Calculated properties

rhombohedral CS₃Te₃Y₈ in R3̄m, neutral V_Y (5-fold site), supercell of 30 atoms by r2SCAN → mean outward shift of the defect site's first shell of neighbours 0.040 Å, largest shift of a host atom 0.304 Å
Rh2CuAl in P4/mmm, neutral Al-on-Rh antisite, 32-atom cell by r2SCAN → mean outward shift of the defect site's first shell of neighbours 0.054 Å, largest shift of a host atom 0.136 Å
trigonal AlNb₃V₈ in P3m1, neutral Al_Nb (next to 1 Al, 3 Nb and 12 V), supercell of 36 atoms by r2SCAN → mean outward shift of the defect site's first shell of neighbours -0.012 Å, largest shift of a host atom 0.079 Å
rhombohedral Cu₃FS₃Te in R3m, neutral Cu_S, supercell of 32 atoms by PBEsol → mean outward shift of the defect site's first shell of neighbours -0.017 Å, largest shift of a host atom 1.108 Å
Zr4CoPd in P4/mcc, neutral Pd vacancy, 24-atom cell by r2SCAN → mean outward shift of the defect site's first shell of neighbours -0.029 Å, largest shift of a host atom 0.036 Å